r2SCAN+rVV10 predicts that MnHgTe2 [R3m] has a net magnetization of 0.80 Bohr magnetons per atom.
DFT (r2SCAN) predicts that CuEr2Ge6 [Amm2] has an enthalpy of formation of -0.42 eV/atom.
DFT (r2SCAN) gives Mg2ScNbO6 [R3] a Nb–O nearest-neighbor distance of 1.92 angstrom, a Mg–O nearest-neighbor distance of 2.02 angstrom and a Sc–O nearest-neighbor distance of 2.02 angstrom.
DFT (r2SCAN) predicts that CaMg2Pd3 [P4/mmm] (remark: without LO-TO splitting) has a highest Γ-point phonon frequency of 286 cm-1.